First-principles data

Sn(100)/PbWO₄(001) / r2SCAN+rVV10 (remark: this method failed a lab check: a work of adhesion's change between two substrates) / interfacial cleavage energy: 0.37 J m⁻² / work of adhesion (limited to the metal's work of cohesion): 0.37 J m⁻² / wetting angle θ: 113 degrees
Pm-3m ZrRu(110)/P2₁3 RuSi(110) interface / r2SCAN+rVV10 (remark: this method failed a lab check: work of separation) / work of separation (WoS): 4.51 J m⁻²
P-6m2 ZrTe(10-10)/I-42d ZnSnP₂(110) interface / r2SCAN+rVV10 (remark: this method failed a lab check: work of separation) / work of separation (WoS): 0.51 J m⁻²
P4₂/mnm TiO₂(110)/R3m RbIO₃(11-20) interface / r2SCAN+rVV10 / work of separation (WoS): 0.99 J m⁻² / closest atomic contact across the interface: 2.05 angstrom / interfacial dipole shift: 1.60 eV
Fm-3m HfO₂(110)/Pm-3m KTaO₃(110) interface / r2SCAN+rVV10 / work of separation (WoS): 1.94 J m⁻² / closest atomic contact across the interface: 1.91 angstrom / interfacial dipole shift: 0.56 eV
Fm-3m NbN(100)/Pm-3m SrTiO₃(100) interface / r2SCAN+rVV10 (remark: this method failed a lab check: work of separation) / work of separation (WoS): 1.60 J m⁻²
Pbca HfO2(010) on P-3m1 Ge2Sb2Te5(0001) / r2SCAN+rVV10 / work of separation (WoS): 0.409 J m⁻² / closest atomic contact across the interface: 2.91 angstrom / interfacial dipole shift: 0.620 eV
Fd-3m Ge(100) on Pa-3 RuS2(100) / r2SCAN+rVV10 / work of separation (WoS): 1.55 J m⁻² / closest atomic contact across the interface: 2.46 angstrom / interfacial dipole shift: -0.389 eV
R-3m CaCN₂(01-12)/R-3m RbHoS₂(0001) interface / r2SCAN+rVV10 / work of separation (WoS): 0.18 J m⁻² / closest atomic contact across the interface: 3.30 angstrom / interfacial dipole shift: 0.39 eV
I4/mmm In(101)/P-3m1 MgCl₂(0001) interface / r2SCAN+rVV10 (remark: this method failed a lab check: work of separation) / work of separation (WoS): 0.211 J m⁻²
Ag(111)/Nb₂C(01−11) / r2SCAN+rVV10 / interfacial cleavage energy: 2.42 J m⁻² / work of adhesion (limited to the metal's work of cohesion): 2.42 J m⁻² / wetting angle θ: 17 degrees / interface distance d_int: 2.36 angstrom
Pm-3m TbHg(100)/P-3m1 Ni₂In₃(0001) interface, fit 4 / r2SCAN+rVV10 / work of separation (WoS): 2.64 J m⁻² / closest atomic contact across the interface: 2.91 angstrom / Φ(film) − Φ(substrate): -0.986 eV
C2/c Ta₂O₅(111)/Pca2₁ HfO₂(100) interface, fit 2 / r2SCAN+rVV10 / work of separation (WoS): 1.76 J m⁻² / closest atomic contact across the interface: 2.05 angstrom / interfacial dipole shift: 0.195 eV
I-42d MgGeP₂(100)/P6₃mc ZnO(11-20) interface / r2SCAN+rVV10 / work of separation (WoS): 1.53 J m⁻² / closest atomic contact across the interface: 1.63 angstrom / interfacial dipole shift: 0.227 eV
Fm-3m KF(100)/I4/mcm KN₃(001) interface / r2SCAN+rVV10 / work of separation (WoS): 0.174 J m⁻² / closest atomic contact across the interface: 2.84 angstrom / interfacial dipole shift: -0.277 eV
F-43m CuBr(110)/I-42d CuAlSe₂(110) interface / r2SCAN+rVV10 / interfacial separation energy per unit area: 0.72 J m⁻² / minimum atom–atom separation across the interface: 2.30 angstrom / potential step due to the interface dipole: -0.14 eV
Ca(001)/Ti₂N(111) / r2SCAN+rVV10 / interfacial cleavage energy: 1.33 J m⁻² / work of adhesion (limited to the metal's work of cohesion): 1.10 J m⁻² / wetting angle θ: 0 degrees / interface distance d_int: 2.50 angstrom
P63/mmc MoS2(0001) on F-43m InP(110), fit 3 / r2SCAN+rVV10 / work of separation (WoS): 0.253 J m⁻² / closest atomic contact across the interface: 3.14 angstrom / interfacial dipole shift: 0.0833 eV
Fe(110)/MoC(10−11) / r2SCAN+rVV10 / interfacial cleavage energy: 4.33 J m⁻² / work of adhesion (limited to the metal's work of cohesion): 4.33 J m⁻² / wetting angle θ: 58 degrees / interface distance d_int: 2.02 angstrom
P6₃/mmc MoS₂(0001)/I4₁/a SrMoO₄(101) interface / r2SCAN+rVV10 / work of separation (WoS): 0.327 J m⁻² / closest atomic contact across the interface: 2.85 angstrom / interfacial dipole shift: 0.162 eV
I4₁/amd Sn(110)/Cmc2₁ MoP₂(111) interface / r2SCAN+rVV10 / work of separation (WoS): 1.55 J m⁻² / closest atomic contact across the interface: 2.58 angstrom / Φ(film) − Φ(substrate): -0.332 eV
Pm-3m HoTl(100)/I-4 Cu₂ZnGeTe₄(001) interface / r2SCAN+rVV10 (remark: this method failed a lab check: work of separation) / work of separation (WoS): 2.76 J m⁻²
Pbam PbZrO3(100) on F-43m BN(110) / r2SCAN+rVV10 / work of separation (WoS): 0.69 J m⁻² / closest atomic contact across the interface: 1.40 angstrom / interfacial dipole shift: -0.59 eV
Pna2₁ BiInO₃(100)/F-43m ZnS(100) interface / r2SCAN+rVV10 / work of separation (WoS): 1.04 J m⁻² / closest atomic contact across the interface: 1.91 angstrom / interfacial dipole shift: -1.45 eV